We ran r²SCAN+U on Sr2W3O10 in C2/m and found that its average QTAIM atomic volume of Sr is 17.0 Å³, its average QTAIM atomic volume of W is 9.3 Å³ and its average QTAIM atomic volume of O is 13.2 Å³.
When a P antisite on the Se site (PSe) in AgIn3P2Se2 in P-4m2 is calculated with r²SCAN+rVV10 with HSE06 band edges, the unpaired-spin count for q = +1 is 0.00, the unpaired-spin count for q = 0 is 1 and the unpaired-spin count for q = -1 is 0.00.